Simulation summary

DFT-r2SCAN run on BaCa6Sr5 [C2/m] finished: cell volume = 1212 Å³, number of formula units Z = 2, volume per atom = 50.52 Å³
MACE-MPA-0+D3(BJ) (machine-learned potential) run on Hf2LuNbO8 [I-4m2] finished: cell volume (24 atoms) = 323.3 Å³
SevenNet-0 (machine-learned potential) run on CdCsMgNaSb2 [Cm] finished: cell volume = 410.9 Å³, number of formula units Z = 2
revPBE run on Y2Au2MgSn [P3m1] finished: cell volume = 146.5 Å³, number of atoms in the cell = 6